formula, space group, theory, computed band gap [eV]
YRu₂Ge₂, No. 139, LDA (VWN), 0.00